compound & method & remark & computed slab band-gap energy [eV] \\
\hline
amorphous SiO$_2$/largely crystalline HfO$_2$ with a mixed oxide layer of 50% W and 50% Zr & r²SCAN with HSE06's opening & a learned potential made the glass & 4.002 \\